Simulation summary

* ordered Mg0.5Hg0.5SiSb2 (I-4): DFT-PBEsol volume of the unit cell 476.8 Å³, number of atoms in the cell 16, volume per atom 29.80 Å³
* Lu2SeO5 (Aem2): optPBE-vdW (remark: doubtful: the cell isn't fully relaxed) conventional cell volume 912.4 Å³, number of formula units Z 8